Simulation summary

NiIr<sub>3</sub> [Pm-3m] was studied in GGA-PBEsol, where its unit-cell volume (4 atoms) equals 53.42 Å³.

Within SG4, LaRhH6 [R-3m] is found to have a unit-cell volume (hexagonal axes, 24 atoms) of 208.7 Å³.

Be<sub>3</sub>Mo<sub>2</sub>N<sub>4</sub> [P-6m2] was studied in r²SCAN, where its unit-cell volume (9 atoms) equals 74.79 Å³ and its volume per atom equals 8.310 Å³.

Within r²SCAN, HoWO<sub>4</sub>Br [P-1] is found to have a unit-cell volume (Z = 4) of 494.8 Å³.

Mo<sub>8</sub>N<sub>5</sub> [Cmmm] was studied in PET-OMat-S (machine-learned potential), where its unit-cell volume (Z = 2) equals 302.6 Å³.

Lu<sub>2</sub>PbCl<sub>2</sub> [R-3m] was studied in rVV10, where its unit-cell volume (hexagonal axes) equals 414.8 Å³, its number of formula units Z equals 3 and its volume per atom equals 27.65 Å³.

Ba3ErRhO6 [R-3c] was studied in r²SCAN, where its unit-cell volume (hexagonal axes) equals 1052 Å³, its number of atoms in the cell equals 66 and its volume per atom equals 15.94 Å³.

Within r2SCAN+rVV10, C<sub>13</sub>H<sub>16</sub>O<sub>2</sub> [P2<sub>1</sub>] is found to have a unit-cell volume (62 atoms) of 505.9 Å³ and a volume per atom of 8.160 Å³.

Na2HfGeO5 [P4/nmm] was studied in r2SCAN+rVV10, where its unit-cell volume (18 atoms) equals 235.4 Å³.

CsCl-type CoAl was studied in r²SCAN, where its unit-cell volume (Z = 1) equals 22.72 Å³.

Within GGA-PBE, ordered Zr<sub>0.5</sub>Ti<sub>0.5</sub>Si [Pmmm] is found to have a unit-cell volume (4 atoms) of 65.42 Å³ and a volume per atom of 16.36 Å³.

vacancy-ordered double perovskite Rb2TeCl6 [Fm-3m] was studied in GGA-PBE, where its unit-cell volume equals 1159 Å³, its number of formula units Z equals 4 and its volume per atom equals 32.18 Å³.

GaIn3P4 [Cm] was studied in r²SCAN, where its unit-cell volume equals 388.4 Å³, its number of atoms in the cell equals 16 and its volume per atom equals 24.27 Å³.

Within GGA-PBEsol, In<sub>2</sub>BAs<sub>3</sub> [Imm2] is found to have a unit-cell volume (Z = 2) of 269.2 Å³.

MoAl3 [P4/mmm] was studied in DFT-LDA, where its unit-cell volume equals 60.76 Å³ and its number of formula units Z equals 1.

Within PET-OMAD-S (machine-learned potential), AlBN<sub>2</sub> [P3m1] is found to have a unit-cell volume (4 atoms) of 32.88 Å³.

Within MS0, Ag<sub>3</sub>In<sub>2</sub> [P-3m1] is found to have a unit-cell volume (Z = 1) of 103.3 Å³ and a volume per atom of 20.67 Å³.

K<sub>5</sub>NaI<sub>6</sub> [C2/m] was studied in r2SCAN+rVV10, where its unit-cell volume equals 989.5 Å³ and its number of atoms in the cell equals 24.

Within PET-MAD-S 1.6 (machine-learned potential), MgPtZn [Amm2] is found to have a unit-cell volume (12 atoms) of 181.9 Å³ and a volume per atom of 15.15 Å³.

CsAg2Cd4 [I4/mcm] was studied in r2SCAN+rVV10, where its unit-cell volume equals 710.9 Å³ and its number of atoms in the cell equals 28.

Within r²SCAN, Pd<sub>2</sub>Cu<sub>10</sub>AgAu<sub>11</sub> [P-4m2] is found to have a unit-cell volume (24 atoms) of 354.5 Å³.

Within r²SCAN, Ba<sub>3</sub>In<sub>2</sub>Te<sub>2</sub>S<sub>4</sub> [Imm2] is found to have a unit-cell volume of 735.2 Å³ and a number of formula units Z of 2.

Mg<sub>3</sub>Se<sub>2</sub>S [C2] was studied in r2SCAN+rVV10, where its unit-cell volume equals 595.2 Å³ and its number of formula units Z equals 4.

Within r2SCAN+D3(BJ), VS2 [R3m] is found to have a unit-cell volume (hexagonal axes, Z = 6) of 301.2 Å³.